DFT results

DFT (PBE) run on lithium potassium tantalum oxide LiKTa2O6 (space group R3) finished: volume of the conventional unit cell (hexagonal axes) = 386.6 Å³, number of formula units Z = 3
r2SCAN meta-GGA run on Fe2TcIn (space group I4/mmm) finished: volume of the conventional unit cell = 240.3 Å³, number of formula units Z = 4, volume per atom = 15.02 Å³
r2SCAN meta-GGA run on YNi2SiAs (space group Fmm2) finished: volume of the conventional unit cell (Z = 4) = 304.6 Å³, volume per atom = 15.23 Å³
SevenNet-l3i5 (machine-learned potential) run on strontium palladium bismuth oxide SrPdBi2O6 (space group R3) finished: volume of the conventional unit cell (hexagonal axes, Z = 3) = 470.2 Å³
DFT (PBEsol) run on strontium ruthenium iron oxide Sr2RuFeO6 (space group C2/m) finished: volume of the conventional unit cell = 230.2 Å³, number of atoms in the cell = 20, volume per atom = 11.51 Å³
revTPSS run on Al2Zr2TeSe (space group P4mm) finished: volume of the conventional unit cell = 128.8 Å³, number of atoms in the cell = 6
r2SCAN meta-GGA run on NaCs4NBr2 (space group R-3m) finished: volume of the conventional unit cell (hexagonal axes, 24 atoms) = 917.8 Å³
r2SCAN meta-GGA run on NbFeNi2 (space group I4/mmm) finished: volume of the conventional unit cell (8 atoms) = 99.52 Å³, volume per atom = 12.44 Å³